DFT results

Compound  Symmetry  System  Functional  Remark  Result
ordered In0.25Ga0.75Sb  #160  -  PBEsol+D3(BJ)  doubtful: it includes the strain energy of another functional's geometry  energy of formation 0.0 eV per atom
AgH2As3O9  #2  -  r2SCAN meta-GGA  -  gap slope with pressure -21.1 meV/GPa; calculated gap slope with log volume 0.86 eV; calculated least direct gap slope with log volume 0.97 eV; hydrostatic bulk modulus 40.6 GPa
ZnAu2Cu5  #139  -  r2SCAN meta-GGA  -  resistivity times mean free path along worst axis 9.52 ×10⁻¹⁶ Ω m²
Hf2Ba2Si3O12  #198  -  HSE06 hybrid DFT  -  calculated least direct gap 6.24 eV
HfLiRbO3  #63  -  r2SCAN meta-GGA  -  electron mass (along c) 0.47 m_e; electron mass (along a) 0.74 m_e
Sc3Au5  P4/mmm  -  r2SCAN meta-GGA  -  energy of formation -0.9 eV per atom
HfSr4SiO8  #65  -  r2SCAN meta-GGA  -  calculated least direct gap 4.67 eV
MnLiKO2  #12  at 300 K  r2SCAN+U  -  lattice thermal conductivity (a) 2.5 W/(m K); lattice thermal conductivity (b) 3.5 W/(m K); lattice thermal conductivity (c) 2.2 W/(m K)
Ga5RhSc3  #189  -  r2SCAN meta-GGA  -  states at the Fermi level 0.28 per eV per atom
Pd4CaSr2As3  #115  -  r2SCAN meta-GGA  -  resistivity times mean free path along worst axis 32.6 ×10⁻¹⁶ Ω m²
Fe4S3  P-1  -  r2SCAN+rVV10  -  largest atomic moment 2.88 μB; magnetisation 0.00 T; size of the spin polarisation at Fermi level 0.00 %
PtC10N2H8Cl2F2  #2  -  r2SCAN+rVV10  -  electrons per atom (filled shells, C 2p) 2.7; band centre from the valence band top (filled shells, C 2p) -5.70 eV; electrons per atom (filled shells, Cl 3p) 5.5; band centre from the valence band top (filled shells, Cl 3p) -2.23 eV; electrons per atom (filled shells, F 2p) 5.3; band centre from the valence band top (filled shells, F 2p) -6.57 eV